Simulation summary

| compound | symmetry | functional | remark | result |
|---|---|---|---|---|
| AuNiBa₆ | P3̄1c | MACE-MPA-0 (machine-learned potential) | - | conventional cell volume (Z = 2) 816.2 Å³; volume per atom 51.01 Å³ |
| SnZn₂SiO₆ | R3 | MACE-MPA-0 (machine-learned potential) | - | cell volume (hexagonal axes) 319.2 Å³; number of formula units Z 3 |
| NiAs-type vanadium monophosphide | - | MACE-MPA-0 (machine-learned potential) | - | conventional cell volume (Z = 2) 52.74 Å³ |
| Sn₂Rb₂O₃ | Cmcm | r2SCAN | - | cell volume 651.3 Å³; number of formula units Z 4 |
| NaCeP2Se6 | P21/c | optB86b-vdW | - | cell volume V 1008 Å³; number of atoms in the cell 40 |
| Sr2Ti3O8 | Cmm2 | r2SCAN | - | unit cell volume 307.8 Å³; number of atoms in the cell 26 |
| B20 AlPt | - | PBE | - | cell volume V 118.8 Å³; number of atoms in the cell 8; volume per atom 14.85 Å³ |
| BiFeLa₃ | R3m | AM05 | - | volume of the conventional unit cell (hexagonal axes) 425.1 Å³; number of atoms in the cell 15 |
| Ba4(CN2)N2 | Pnma | r2SCAN | - | unit-cell volume 792.0 Å³; number of atoms in the cell 36 |
| TiHfGe | I4/mmm | MACE-MPA-0 (machine-learned potential) | - | volume of the unit cell (Z = 4) 212.7 Å³; volume per atom 17.72 Å³ |
| GaInLa₂O₆ | R3̄ | PBEsol | - | unit cell volume (hexagonal axes) 383.8 Å³; number of formula units Z 3 |
| Sc₂NiBaS₄ | Cmcm | r2SCAN | - | unit cell volume 642.9 Å³; number of formula units Z 4 |
| NbTiCSe | Pnma | PBE | - | volume of the unit cell 226.7 Å³; number of formula units Z 4 |
| CdHg6Te7 | R3m | HSE06 | - | unit cell volume (hexagonal axes, Z = 3) 1483 Å³ |
| Hf2N2Se | Immm | vdW-DF3-opt1 | - | unit cell volume 173.4 Å³; number of atoms in the cell 10 |
| PdFe₂Ti₃ | P4/mmm | MACE-MPA-0 (machine-learned potential) | - | volume of the unit cell 83.15 Å³; number of atoms in the cell 6 |
| Zr₂Ag₃F₁₄ | P1̄ | r2SCAN | - | unit cell volume 283.1 Å³; number of formula units Z 1 |
| Al₅ScAs₅Se | P1 | PBEsol | - | unit-cell volume (12 atoms) 223.1 Å³ |
| Al₂LaBO₆ | R32 | MACE-MPA-0 (machine-learned potential) | - | unit-cell volume (hexagonal axes) 309.7 Å³; number of atoms in the cell 30 |
| Ni₂CeRbAs₂ | P3̄m1 | r2SCAN | - | cell volume V 133.4 Å³; number of formula units Z 1; volume per atom 22.23 Å³ |
| molybdenum (Mo) | I4/mmm | r2SCAN | - | unit cell volume 31.96 Å³; number of atoms in the cell 2 |
| VNbO₅ | Cm | PBEsol | - | cell volume 181.2 Å³; number of atoms in the cell 14 |
| Ti₆O | P3̄1m | PET-OMat-S (machine-learned potential) | - | unit-cell volume (7 atoms) 107.7 Å³ |
| FeB-type hafnium monosilicide | - | optB88-vdW | - | unit cell volume 137.5 Å³; number of atoms in the cell 8 |
| B2 RhGa | Pm-3m | r2SCAN | - | unit cell volume 27.12 Å³; number of atoms in the cell 2 |
| Rh₆B₂P | C2/m | r2SCAN | - | conventional cell volume (18 atoms) 229.0 Å³; volume per atom 12.72 Å³ |
| zinc zirconate (ZnZrO₃) | C2/m | PBE | - | unit-cell volume 273.7 Å³; number of atoms in the cell 20 |
| NiAs-type SnPt | P6₃/mmc | vdW-DF3-opt2 | - | volume of the unit cell (Z = 2) 81.88 Å³ |
| WSnS4 | Pmmn | LDA | doubtful: it relaxed to a cell whose proportions differ from the given one's by over 8% | volume of the unit cell 236.6 Å³; number of atoms in the cell 12; volume per atom 19.71 Å³ |
| Al₃Ho | P6₃/mmc | PBE | - | volume of the unit cell (8 atoms) 155.8 Å³ |
| Ta₂Ba₃O₈ | R3̄m | PBEsol | - | volume of the conventional unit cell (hexagonal axes, 39 atoms) 665.5 Å³; volume per atom 17.06 Å³ |
| ZnCa₂Ba | I4/mmm | r2SCAN | - | unit cell volume 612.2 Å³; number of formula units Z 4; volume per atom 38.26 Å³ |